DFT results

[HSE06] trigonal Gd2I2Si (space group P-3m1, No. 164): calculated lowest direct bandgap = 0.41 eV, calculated band gap including spin-orbit coupling = 0.35 eV